Computed values

NiPd5Si3 in I-4m2, -0.5% uniaxial strain along [100] by GGA-PBEsol → average volume per atom 14.6 Å3/atom
C₁₄H₃₀N₈O₄Pt in No. 2 by r2SCAN+rVV10 → me* 1.60 m₀
C5H6N4O in P21 by r2SCAN+rVV10 → stiffness coefficient c46 2.3 GPa
In₃BiTe₂ in No. 139 by HSE → computed band gap 0.00 eV
vacancy-ordered double perovskite dicesium tin hexaiodide by r2SCAN+D4 → computed Eg^dir 0.38 eV
ThCo2Si2 in I4/mmm by r²SCAN → reflectance (λ = 450 nm) 43 %, reflectance (λ = 550 nm) 42 %, reflectance (λ = 633 nm) 41 %, reflectance (λ = 650 nm) 41 %
ordered ZrPtCuIn₀.₅Al₀.₅ in No. 115 by r²SCAN → real relative permittivity (n² − k²) at 633 nm 1.6, optical dielectric constant (imaginary part, 633 nm) 16
Ga₂InPd₇ in No. 139 by r²SCAN → Drude plasma energy ħΩ_p 4.52 eV, r.m.s. Fermi speed 7.48 ×10⁵ m/s, interconnect figure of merit ρλ 19.9 ×10⁻¹⁶ Ω m², minimum plasma frequency 4.18 eV, maximum plasma frequency 4.68 eV, figure of merit ρλ along the optimal transport axis 19.8 ×10⁻¹⁶ Ω m²